First-principles data

According to r²SCAN, the 119Sn Mössbauer spectrum of Ba1 Ir2 Sn4 (space group Pnma) has a mean isomer shift δ with respect to CaSnO₃ or SnO₂ of 1.95 mm/s. At the LDA level, Cd1 Ga1 Sb1 Te1 (space group R3m) (biaxially strained by +1.5% in the (0001) plane) shows a lowest optical-branch frequency at the BZ center (negative for an imaginary mode) of 34.71 1/cm. At the r2SCAN with HSE06 band edges level, O on F's site in NaAgZnF4 (space group Imma) (site 8h at 0 0.05 0.24) (remark: further charges may be stable) shows an acceptor ionization energy (-1/0) of 1.92 eV and a transition level ε(-1/0) measured down from the CBM of 1.86 eV. At the r2SCAN+rVV10 level, K2 S1 Se2 Tl2 (space group C2/m) shows a volume per atom of 31.9 A^3/atom. At the PBEsol level, La1 Nb3 O18 Te3 (space group P-3m1) shows a net magnetic moment μ of 0.00 μB/atom. At the r2SCAN+rVV10 shifted to the HSE06 gap level, ThPuCl6 (space group R-3) shows a refractive index for 589 nm light polarised normal to the c axis of 1.91 and a c-axis refractive index at 589 nm of 2.15. At the HSE06+SOC level, n-type carriers in Ca1 Mg1 O7 P2 (space group P-1) shows a Seebeck coefficient α for a doping density of 1e+18/cm³ at 900 K of -546 μV/K, a Seebeck coefficient α for a doping density of 1e+19/cm³ at 900 K of -349 μV/K and a Seebeck coefficient α for a doping density of 1e+20/cm³ at 900 K of -164 μV/K. According to r2SCAN+SOC, holes in CdGaPS (space group R3m) has a Seebeck coefficient α for a doping density of 1e+18/cm³ at 600 K of 605 μV/K, a Seebeck coefficient α for a doping density of 1e+19/cm³ at 600 K of 408 μV/K, a Seebeck coefficient α for a doping density of 1e+20/cm³ at 600 K of 219 μV/K and a Seebeck coefficient α for a doping density of 1e+21/cm³ at 600 K of 84 μV/K.